Simulation summary

[r2SCAN] Sc3Co2NiSn3 [P-62m]: nearest neighbours (Ni–Sn) = 2.62 Å, nearest neighbours (Co–Sn) = 2.68 Å, nearest neighbours (Sc–Co) = 2.82 Å
[r²SCAN+U] SrAg3Ni4O12 [Im-3]: nearest neighbours (Ni–O) = 1.95 Å, nearest neighbours (Ag–O) = 2.01 Å, nearest neighbours (Sr–O) = 2.63 Å
[r²SCAN+U+rVV10] Cs2MoSCl5 [I4mm]: nearest neighbours (Mo–S) = 2.15 Å, nearest neighbours (Mo–Cl) = 2.43 Å, nearest neighbours (Cs–Cl) = 3.56 Å
[r2SCAN] Ba4Cu3Ga [Pmm2]: nearest neighbours (Cu–Cu) = 2.48 Å, nearest neighbours (Cu–Ga) = 2.49 Å, nearest neighbours (Ba–Cu) = 3.26 Å, nearest neighbours (Ba–Ga) = 3.31 Å